crystal; space group; functional; volume of the conventional unit cell (14 atoms) [Å³]; volume per atom [Å³]
monoclinic Y₂Sc₃Ni₂; C2/m; DFT (r2SCAN); 308.0; 22.00